DFT results

Q: What does PET-MAD-S 1.6 (machine-learned potential) give for orthorhombic In2GaAsP2 (Imm2)?
A: The isotropic average of the lattice thermal conductivity tensor at 300 K is 27.25 W m⁻¹ K⁻¹ and the κ_l,avg (300 K, no isotope scattering) is 27.47 W m⁻¹ K⁻¹.